DFT results

At the r²SCAN level, the (100) surface of Li4AgAuSb2 in P-4m2 shows a surface formation energy of 0.5 J m-2. According to r²SCAN, the (110) surface of MgSO4 in Cmcm (ending in half a plane of Mg over O) has a surface formation energy of 0.9 J m-2. At the r²SCAN level, La16RuO16Se3S8(1 0 0) in Cm shows a surface formation energy of 0.7 J m-2. According to r²SCAN, strontium bromide(1 0 1) in Pnma has a surface formation energy of 0.2 J m-2. According to r²SCAN, Zr8O2N7(0001) in R-3m has a surface formation energy of 0.1 J m-2. According to r²SCAN, ordered Ta0.75Nb0.25N(10-10) in P-6m2 has a surface formation energy of 2.9 J m-2. In the lab, B2O3 (phase not stated) shows a mean surface energy of 0.096 J/m² (solid). At the r²SCAN level, boron trioxide(0 1 0) in Pbcn shows a surface formation energy of 0.6 J m-2. According to r²SCAN, HfZn3(1 0 3) in I4/mmm (remark: perhaps lowered by a distortion) has a surface formation energy of 1.7 J m-2.